| Crystal | Space group | Theory | Result |
|---|---|---|---|
| CdSn₂Se₂Te | P3m1 | DFT-PBEsol | conventional cell volume 159.1 Å³; number of formula units Z 1; volume per atom 26.52 Å³ |
| lead monosulfide | Cmcm | DFT-PBE | conventional cell volume 220.4 Å³; number of formula units Z 4 |
| Pt2NiAl3 | Ibam | LAK | conventional cell volume 402.9 Å³; number of formula units Z 4; volume per atom 16.79 Å³ |
| BaGaGeH | P3m1 | DFT-PBEsol | conventional cell volume (4 atoms) 81.90 Å³ |